Calculated properties

Crystal	Symmetry	Functional	Result
Ti8TaBi2	C2/m, no. 12	DFT (r2SCAN)	N(E_F) including spin-orbit coupling 0.62 per eV per atom
TiFe4Pt	F-43m, no. 216	DFT (r2SCAN)	N(E_F) including spin-orbit coupling 0.92 per eV per atom; cohesive energy E_c including the spin-orbit interaction 4.95 eV atom⁻¹
Ta4NbW4	I4/mmm, no. 139	DFT (r2SCAN)	N(E_F) including spin-orbit coupling 0.84 per eV per atom; cohesive energy E_c including the spin-orbit interaction 7.48 eV atom⁻¹
FeCo3Ir	C2/m, no. 12	DFT (r2SCAN)	N(E_F) including spin-orbit coupling 0.71 per eV per atom; cohesive energy E_c including the spin-orbit interaction 4.98 eV atom⁻¹
Ta2WFe	P4/mmm	DFT (r2SCAN)	N(E_F) including spin-orbit coupling 0.61 per eV per atom; cohesive energy E_c including the spin-orbit interaction 6.86 eV atom⁻¹
Tl3Cu2HgF9	P-3m1, no. 164	DFT (r2SCAN)	N(E_F) including spin-orbit coupling 0.14 per eV per atom
MgAu7	I4/mmm, no. 139	DFT (r2SCAN)	N(E_F) including spin-orbit coupling 0.27 per eV per atom
Sc7C2Sb3	Cmmm, no. 65	DFT (r2SCAN)	N(E_F) including spin-orbit coupling 0.44 per eV per atom
LaAuBi	P6_3/mmc, no. 194	r2SCAN+rVV10	N(E_F) including spin-orbit coupling 0.05 per eV per atom
Y2Rh2Au	P4/mbm	DFT (r2SCAN)	N(E_F) including spin-orbit coupling 0.56 per eV per atom
VWP2	P-3m1, no. 164	DFT (r2SCAN)	N(E_F) including spin-orbit coupling 0.48 per eV per atom; cohesive energy E_c including the spin-orbit interaction 5.40 eV atom⁻¹
Sc2Pd9Sb	P4/mmm, no. 123	DFT (r2SCAN)	N(E_F) including spin-orbit coupling 0.19 per eV per atom
AgAuO2	I4_122, no. 98	DFT (r2SCAN)	N(E_F) including spin-orbit coupling 0.15 per eV per atom